Computed values

Calculations on Ti₂Ca₂As₂OCl₂ (I4/mmm, no. 139) (+1.5% biaxial strain in the (001) plane, other dimensions held) with PBEsol+DMFT yield a Sommerfeld constant of 16.794 mJ/(mol K²).
With PBEsol+DMFT, we obtain for Cu₅Co₃ (P4/mmm, no. 123) a Sommerfeld constant of 91.36 mJ/(mol K²).
With PBEsol+DMFT, we obtain for RhSr₂CdO₅ (Immm, no. 71) (-2.25% biaxial strain in the (001) plane) a Sommerfeld constant of 4.932 mJ/(mol K²).
With PBEsol+DMFT, we obtain for AgPt₄CoRu₂ (P4/mmm, no. 123) a Sommerfeld constant of 81.52 mJ/(mol K²).
Calculations on Co₄Ir (C2/m, no. 12) (-1.6% uniaxial strain along [100]) with PBEsol+DMFT yield a Sommerfeld constant of 49.915 mJ/(mol K²).
When Pt0.5Ni0.5 (alloy, disordered fcc, Fm-3m) is measured, the Sommerfeld coefficient is 12.81 mJ/(mol K²) (polycrystal, disordered, low-temperature specific heat). Calculations on NiPt (P2₁3, no. 198) with PBEsol+DMFT yield a Sommerfeld constant of 21.02 mJ/(mol K²).
Calculations on FeCo₄ (R-3m, no. 166) with PBEsol+DMFT yield a Sommerfeld constant of 55.85 mJ/(mol K²).
Calculations on the RhLaP(11-20) surface (P6₃/mmc, no. 194) (4.1 Å film) with PBEsol+DMFT yield a Sommerfeld constant of 12.216 mJ/(mol K²).
Calculations on GaFe₂Ti (Fm-3m, no. 225) with PBEsol+DMFT yield a Sommerfeld constant of 22.828 mJ/(mol K²).
Calculations on CrAl (Fd-3m) (+3% biaxial strain in the (110) plane, other dimensions held) with PBEsol+DMFT yield a Sommerfeld constant of 1.292 mJ/(mol K²).
Calculations on Ir₈Fe₃ (C2/m, no. 12) (+1.12% shear strain between [001] and [010]) with PBEsol+DMFT yield a Sommerfeld constant of 54.76 mJ/(mol K²).
With PBEsol+DMFT, we obtain for Al₃CoRh₂ (Cmmm, no. 65) a Sommerfeld constant of 5.940 mJ/(mol K²).